LBO (LiB3O5): calculated and measured properties

Band gap. Calculations give 6.47 eV with optB88-vdW, 9.01 eV with PBEsol with ACBN0's U's, on the r2SCAN structure, 6.38 eV with GGA-PBE, 8.35 eV with HSE, 11.60 eV with QSGW, on the r2SCAN structure, 11.22 eV with QSGW with the vertex, on the r2SCAN structure, 11.61 eV with CAM-B3LYP, on the r2SCAN structure, 7.16 eV with r²SCAN, 6.35 eV with GGA-PBEsol, 6.18 eV with rVV10, 8.29 eV with HSEsol, 8.34 eV with HSE06, on the r2SCAN structure, 6.27 eV with DFT-LDA and 10.44 eV with an optimally tuned hybrid, on the r2SCAN structure. Measurements give 7.78 eV (298 K, direct), 8.0 eV (optical gap, single crystal, absorption edge at 155 nm) and 7.75 eV (298 K, direct).

Thermal expansion at 300 K. Calculations give 7.6 10⁻⁶/K with r2SCAN, quasi-harmonic to first order and 7.8 10⁻⁶/K with r²SCAN. Measurements give -71 10⁻⁶/K (minimum principal value, strongly anisotropic) and 101 10⁻⁶/K (maximum principal value, strongly anisotropic).

Heat capacity at 300 K. Calculations give 117.9 J/(K mol LiB3O5) with r2SCAN, quasi-harmonic to first order, at constant pressure, with the electrons' part, if any. Measurements give 126.5 J/(mol K) (heat capacity, single crystal, 298 K).